DFT results

As measured, Cr2N (P-31m) has a band gap of 0 eV (metallic, no gap). Calculations on Cr₂N (chromium heminitride) (P3̄1m) with PBEsol+DMFT at 600 K, paramagnetic yield a mass enhancement by DMFT of 2.03, an electronic heat capacity coefficient γ by DMFT, per formula unit of 20.8 mJ/(mol K²), an instantaneous local moment by DMFT of 2.24 μB, a lasting local moment by DMFT of 0.89 μB and a paramagnet's gap by DMFT of 0.0 eV.